Computed values

ordered K<sub>0.2</sub>Na<sub>0.8</sub>I in Immm, point defect V<sub>I</sub><sup>0</sup> (site 2 of 3), 30-site supercell, all Δμ = 0 relative to the elemental phases / HSE06 / defect formation energy: 3.75 eV
Co<sub>4</sub>IrAl<sub>5</sub> in P4/mmm / r2SCAN / energy of formation: -0.64 eV per atom